epsilon-InNi by r2SCAN → total spin moment 0.00 μB/formula unit
MnLa2CaO6 (#148) by AM05 (remark: other calculations of this phase find no net moment) → total spin moment 3.0 μB/formula unit